Crystal	Functional	Largest acousto-optic figure of merit for longitudinal sound [10⁻¹⁵ s³/kg]	Largest Brillouin figure n⁷p²/ρv [10⁻⁹ m² s/kg]	Change of the mean refractive index with pressure [10⁻³ per GPa]	Largest stress-optic coefficient [per TPa]
matlockite-type barium hydride chloride	r²SCAN+rVV10	7.57	167	13.88	5.21